crystal & symmetry & theory & other spins edge below the valence band top [eV] & other spins edge above the conduction band bottom [eV] \\
\hline
tetragonal F8 Pb2 U1 & I4/mmm, no. 139 & r2SCAN+U & 2.13 & 1.12 \\
orthorhombic NaV$_6$O$_{11}$ & Cmc2$_1$ & r2SCAN+U & 2.19 & 0.75 \\
rhombohedral Ni(ClO$_4$)$_2$ & R$\bar{3}$ & r2SCAN+rVV10 & 0.12 & 2.62 \\
colquiriite-type LiCaCrF$_6$ & - & r2SCAN+U & 2.32 & 0.81 \\
orthorhombic CeEuCuTeSe$_2$ & Cmcm & r2SCAN+rVV10 & 0.96 & 0.27 \\
triclinic MgTi$_3$V$_5$O$_{16}$ & P1 & r2SCAN+U & 1.99 & 0.71 \\
monoclinic Tl$_2$U$_3$SbO$_{12}$ & C2/m & r2SCAN+U & 0.89 & 0.01 \\
triclinic KCaCo$_2$Cl$_8$ & P$\bar{1}$ & r2SCAN+U+rVV10 & 0.25 & 5.20 \\
triclinic C$_{14}$H$_{10}$N$_2$O$_6$V & P$\bar{1}$ & r2SCAN+rVV10 & 1.10 & 0.14 \\
orthorhombic K$_2$EuNb$_5$O$_{15}$ & Pbam & r2SCAN meta-GGA & 0.16 & 1.73 \\
trigonal KNaPuCl$_6$ & P$\bar{3}$1c & r2SCAN+U & 0.41 & 1.06 \\
trigonal Rb$_2$CuVCl$_6$ & P$\bar{3}$m1 & r2SCAN+U+rVV10 & 0.11 & 1.47 \\
BaLa2Co3O9 & P-1 & r2SCAN+U & 0.01 & 0.59 \\
monoclinic Na$_2$CoPdO$_4$ & P2/m & r2SCAN+U & 1.18 & 0.37 \\
monoclinic CuMg$_5$Cl$_{12}$ & C2/m & r2SCAN+U+rVV10 & 0.22 & 4.46 \\
monoclinic Rb$_2$NpCl$_8$ & C2/m & r2SCAN+U & 0.32 & 0.47 \\
tetragonal CsEu$_2$Cl$_5$ & I4/mcm & r2SCAN+rVV10 & 4.12 & 0.67 \\
triclinic C$_{28}$H$_{30}$N$_4$NiO$_8$ & P$\bar{1}$ & r2SCAN+rVV10 & 0.49 & 0.00 \\
Cs2UBr6 & Fm-3m & r2SCAN+U & 0.91 & 1.00 \\
monoclinic PbPu(AsO$_4$)$_2$ & C2/m & r2SCAN meta-GGA & 0.77 & 1.08 \\
monoclinic Rb$_3$CmP$_2$S$_8$ & P2$_1$ & r2SCAN+rVV10 & 0.09 & 0.23 \\
rhombohedral Sc$_2$AlCrS$_6$ & R3 & r2SCAN meta-GGA & 0.02 & 0.39 \\
monoclinic TlPb$_2$NpCl$_8$ & P2/m & r2SCAN+U & 1.13 & 0.03 \\
monoclinic RbTi$_2$Br$_6$ & C2/m & r2SCAN+U+rVV10 & 2.07 & 1.69 \\